DFT results

1. RbNaTl₆Sr₁₂O₁₆ (P3m1): r²SCAN+rVV10 conventional cell volume 688.7 Å³, number of formula units Z 1
2. β-tin Ge: LDA conventional cell volume 71.78 Å³, number of atoms in the cell 4, volume per atom 17.94 Å³
3. PdNi (Pm-3m): PET-OMat-S (machine-learned potential) conventional cell volume (Z = 1) 26.33 Å³
4. Pb₂MgGeSe₂S₂ (C2): rSCAN conventional cell volume 773.0 Å³, number of atoms in the cell 32, volume per atom 24.16 Å³
5. rock-salt HfN: r2SCAN conventional cell volume (8 atoms) 91.84 Å³, volume per atom 11.48 Å³
6. ScTi₅Ru₆ (Immm): r2SCAN conventional cell volume 352.8 Å³, number of atoms in the cell 24
7. ordered Ta₀.₅Nb₀.₅Co₃ (Fm3̄m): LDA conventional cell volume 360.4 Å³, number of atoms in the cell 32
8. SnNb2O6 (C2/c): r2SCAN conventional cell volume 469.4 Å³, number of formula units Z 4, volume per atom 13.04 Å³
9. Sc2Fe2CP2 (C2/m): r2SCAN conventional cell volume (Z = 2) 183.4 Å³
10. Cs₇Th₆Br₆Cl₂₅ (R3̄): r²SCAN+rVV10 conventional cell volume (hexagonal axes, 132 atoms) 3989 Å³, volume per atom 30.22 Å³
11. Ba₃InCl₃F₆ (P6₃/m): r2SCAN conventional cell volume (Z = 2) 529.1 Å³, volume per atom 20.35 Å³
12. Rb₁₀Cd₂O₇ (P1̄): r2SCAN conventional cell volume 486.6 Å³, number of atoms in the cell 19
13. MnScAlS₂Se₂ (P1): HSE06 conventional cell volume (7 atoms) 183.7 Å³
14. Ru₅Ir (P6̄2m): PET-MAD-S 1.6 (machine-learned potential) conventional cell volume (Z = 1) 81.85 Å³, volume per atom 13.64 Å³
15. Mg2RuPtCu4 (I4/mmm): HSE06 conventional cell volume (Z = 2) 221.3 Å³
16. BeMnAl2O6 (P-1): r²SCAN+U conventional cell volume (20 atoms) 170.4 Å³
17. ordered Ga₀.₂₅Al₀.₇₅ (C2/m): HSE06 conventional cell volume (8 atoms) 132.8 Å³, volume per atom 16.60 Å³
18. Ca₅Ga₂As₆ (Pbam): r2SCAN conventional cell volume (26 atoms) 620.9 Å³
19. AlIn2As3 (P6322): PBEsol+D3(BJ) conventional cell volume 247.9 Å³, number of formula units Z 2, volume per atom 20.66 Å³
20. CoPd (P4/mmm): PBEsol conventional cell volume (2 atoms) 25.50 Å³
21. Ba2PbSnO6 (P4/mmm): SevenNet-0 (machine-learned potential) conventional cell volume (Z = 1) 156.1 Å³
22. CaRu₂Al₂B (P4/mmm): r2SCAN conventional cell volume 97.20 Å³, number of formula units Z 1
23. Sr2TeI2 (C2/m): HSE06+D3 conventional cell volume 429.4 Å³, number of atoms in the cell 10
24. Dy₅AsS₅ (C2/m): r2SCAN conventional cell volume 516.3 Å³, number of formula units Z 2